## Au2Mg3Ge in P4/mmm
r2SCAN meta-GGA results
intensity reflection coefficient at 450 nm: 82 %
intensity reflection coefficient at 550 nm: 90 %
intensity reflection coefficient at 633 nm: 90 %
intensity reflection coefficient at 650 nm: 90 %

## Bi2Sr5Te2S6 in P-3m1
r2SCAN+rVV10 and r2SCAN results
electron polaron coupling constant α: 1.30
binding energy of the electron polaron: 33 meV
hole Fröhlich coupling constant: 3.40
E_bind of the hole polaron: 88 meV
average LO phonon energy: 23 meV

## Am3Mg2Sb3O14 in R-3m
r2SCAN meta-GGA results
average net Bader charge per Mg atom: 1.78 e
average net Bader charge per Am atom: 2.11 e
average net Bader charge per Sb atom: 3.08 e
average net Bader charge per O atom: -1.37 e

## IrInSe3 in R-3
r2SCAN meta-GGA results
cell volume per atom: 22.4 Å³ per atom

## SnIn2FeO6 in Ibca
r2SCAN+U results
formation energy per atom: -1.84 eV/atom

## IrCs2F6 in Fm-3m
r2SCAN meta-GGA results
mean density of states in a window of roughly ±0.2 eV centred on E_F: 0.912 states/eV per atom
spin polarisation in the vicinity of the Fermi level: -100 %
highest spin magnetic moment among all atomic sites: 0.716 μ_B

## BiSb3O9 in P21/m
r2SCAN meta-GGA results
formation energy per atom: -1.46 eV/atom

## HfPdAs in P-62m
PBEsol+SOC results
electrical resistivity along the a axis at 300 K: 110 μΩ-cm
ρ (I ∥ c) at 300 K: 76 μΩ-cm

## amorphous Si0.44B0.18H0.38 (density 1.761 g/cm³)
r2SCAN+rVV10 results
remark: a learned potential made the glass; the alloy has partly unmixed
specific heat capacity in the harmonic approximation at 100 K: 0.339 J g⁻¹ K⁻¹
specific heat capacity in the harmonic approximation at 150 K: 0.532 J g⁻¹ K⁻¹
specific heat capacity in the harmonic approximation at 200 K: 0.704 J g⁻¹ K⁻¹
specific heat capacity in the harmonic approximation at 250 K: 0.848 J g⁻¹ K⁻¹
specific heat capacity in the harmonic approximation at 300 K: 0.965 J g⁻¹ K⁻¹
specific heat capacity in the harmonic approximation at 400 K: 1.13 J g⁻¹ K⁻¹

## a-Zn0.9Zr0.1O1.1/GaN gate stack
dielectric-dependent PBE0 results
remark: a learned potential made the glass
calculated electronic band gap of the insulating layer: 3.315 eV

## C4H7N3O4S in P21/c
r2SCAN+rVV10 results
average net Bader charge per C atom: 0.70 e
average net Bader charge per H atom: 0.38 e
average net Bader charge per O atom: -1.39 e
average net Bader charge per N atom: -1.32 e
average net Bader charge per S atom: 4.02 e

## Al4PdRu3 in Pmmm, neutral Ru-on-Al antisite (next to 6 Al and 8 Ru), supercell size: 32 atoms
DFT (PBEsol) results
mean density of states in a window of roughly ±0.4 eV centred on E_F: 0.560 states/eV per atom